Simulation summary

SCAN+rVV10 gives HfS (hafnium sulfide) in No. 194 a volume of the conventional unit cell (4 atoms) of 66.22 Å³. HSE predicts that Hg2Zn3S2Te3 in No. 160 has a volume of the conventional unit cell (hexagonal axes) of 830.8 Å³, a number of atoms in the cell of 30 and a volume per atom of 27.69 Å³.